Computed values

With r2SCAN+rVV10, we obtain for NiS₂ (Fd-3m) a net magnetization of 0.00 μ_B/atom.